## Mg2TaPd9 (P4/mmm)
DFT (r2SCAN) results
bulk modulus: 160 GPa

## TiNiRh2 (P4/mmm)
DFT (r2SCAN) results
bulk modulus: 230 GPa

## LaIrAl3 (I4mm)
DFT (r2SCAN) results
bulk modulus: 96 GPa

## Ag2MnSb2S6 (C2/m)
DFT (r2SCAN) results
bulk modulus: 57 GPa

## Sc2Se2S (Fddd)
DFT (r2SCAN) results
bulk modulus: 55 GPa

## InSbO3 (Pnma)
r²SCAN+rVV10 results
bulk modulus: 130 GPa

## MnGa2O4 (I-4)
r²SCAN+U results
bulk modulus: 94 GPa

## ZnInAsSe (R3m)
DFT-PBEsol results
bulk modulus: 58 GPa